Simulation summary

Task: estimate the HSE06 result for Ba4Ir4Ga2SiGe [I4mm].
Answer: unit cell volume 652.5 Å³, number of formula units Z 2 and volume per atom 27.19 Å³